Calculated properties

r²SCAN+rVV10 predicts that cubic Cs<sub>2</sub>LiCmI<sub>6</sub> (No. 225) has a depth of the other spin channel's band edge below the valence band maximum of 0.00 eV and an absolute difference between majority- and minority-spin CBM energies of 0.69 eV.